With r²SCAN, we obtain for Nb7VSi8O32 (space group Cm, No. 8) a unit cell volume (96 atoms) of 1011 Å³ and a volume per atom of 10.53 Å³. Calculations on Al2Si3O8F2 (space group P1, No. 1) with r²SCAN yield a unit cell volume (15 atoms) of 176.4 Å³. With GGA-PBEsol, we obtain for Lu3O4At (space group P4/mmm, No. 123) a unit cell volume (8 atoms) of 136.1 Å³. Calculations on HfAsTe (space group Immm, No. 71) with r²SCAN yield a unit cell volume of 281.5 Å³ and a number of formula units Z of 4. With PBE+D3(BJ), we obtain for ScSbSTe2 (space group R3m, No. 160) a unit cell volume (hexagonal axes, 15 atoms) of 408.9 Å³. With HSE, we obtain for Ga2InB2P5 (space group Cm, No. 8) a unit cell volume of 345.8 Å³ and a number of atoms in the cell of 20. Calculations on ZnCdAl4O8 (space group F-43m, No. 216) with SevenNet-0 (machine-learned potential) yield a unit cell volume of 578.3 Å³ and a number of formula units Z of 4. Calculations on PdAlF6 (space group P-1, No. 2) with r²SCAN yield a unit cell volume (8 atoms) of 91.84 Å³ and a volume per atom of 11.48 Å³.